According to r2SCAN meta-GGA, a (101)-oriented ordered Mg0.5Hg0.5SiAs2 surface [I-4] (outermost layer a half-occupied layer of Hg, subsurface As) has a work function φ of 4.29 eV.

According to r2SCAN+rVV10, C10H12Cl4CoN2 [P-1] has a distance to the convex hull of 171 meV per atom, a cohesive energy of 4.59 eV/atom and a ρ of 1.70 g/cc.

At the r2SCAN+rVV10 level, the rubidium lithium antimonide RbLi2Sb [Pmmn] shows a VB1–VB2 splitting of 0.39 eV.

According to r2SCAN+rVV10, LiCl5 [Cm] has an atomic volume of 24.4 Å^3/atom.

According to GGA-PBEsol, anti-NiAs-type RhB has an E_f of -0.43 eV/atom.

At the HSE06 hybrid DFT level, the sodium thallium cobalt chloride NaTlCo2Cl8 [P-1] shows a largest magnitude of the magnetisation integrated over one Co-centred atomic sphere of 2.92 Bohr magnetons and a largest magnitude of the magnetisation integrated over one Cl-centred atomic sphere of 0.18 Bohr magnetons.

According to r2SCAN meta-GGA, the yttrium aluminum oxide Y6Al2O [Fm-3m] has an atomic volume of 24.3 Å^3/atom.

According to r2SCAN meta-GGA, ordered LaPt2Ge1.5Si0.5 [P-4m2] has a ρ of 11.3 g/cc.

According to r2SCAN meta-GGA, the copper aluminum tin sulfide CuAlSnS4 [Imma] has an E_f of -0.77 eV/atom.

According to AMSET without the carriers' screening of phonons (r2SCAN's bands fitted to HSE06's, with spin-orbit coupling), the potassium tin antimonide KSnSb [P6_3mc] has an AMSET hole drift mobility at T = 600 K of 74 cm² V⁻¹ s⁻¹, an AMSET-calculated p-type power factor maximized over carrier concentration at 600 K of 11.9 μW/(cm K²), an AMSET-predicted Seebeck coefficient α at nh = 10¹⁹ cm⁻³ and T = 600 K of 294 uV/K, a p-type zT_max at 600 K for an assumed κ_lat of 0.49, a hole drift mobility along the second-best axis at T = 600 K from AMSET of 24 cm² V⁻¹ s⁻¹ and a hole POP scattering rate at 600 K (undoped crystal) of 63.8 per ps.

At the r2SCAN meta-GGA level, SmSnF7 [P21/c] (remark: without LO-TO splitting) shows a highest-frequency Γ mode without LO–TO splitting of 647 cm⁻¹.

According to r2SCAN+rVV10, AlCl3·6H2O [R-3c] has a mean Bader charge on aluminum atoms of 2.62 e, a mean Bader charge on oxygen atoms of -1.35 e, a mean Bader charge on hydrogen atoms of 0.64 e and a mean Bader charge on chlorine atoms of -0.73 e.

At the r2SCAN meta-GGA level, RbZnPO4 [P21] shows a position of the strongest infrared absorption band of 1000 cm⁻¹, an IR intensity of the most intense mode of 726 km/mol, an IR intensity summed over all modes of 3709 km/mol and a wavenumber of the highest-lying longitudinal polar phonon of 1142 cm⁻¹.

At the r2SCAN+U+rVV10 level, the lithium chromium iodide Li6CrI8 [I4/mmm] shows a mean Cr spin magnetic moment including the spin polarization it induces of 4 Bohr magnetons.

According to r2SCAN with HSE06's shift, non-crystalline B47H8N16Si29 (mass density 2.179 g cm⁻³) (remark: a learned potential made the glass; this method failed a lab check: refractive index) has a n(633 nm) of 3.003.

At the LDA (VWN) level, Zr3RuLiZn intermetallic [I4/mmm] shows a calculated bandgap of 0.00 eV.